Computed values

r2SCAN predicts that InGeSbO6 in P42nm has a G-modulus of 104 GPa, a Young's modulus of 268 GPa, a Poisson's ratio σ of 0.29, a crystallographic density D_x of 6.69 g/cm^3, a modulus of hydrostatic compression of 209 GPa and an elastic anisotropy (universal index) of 1.4.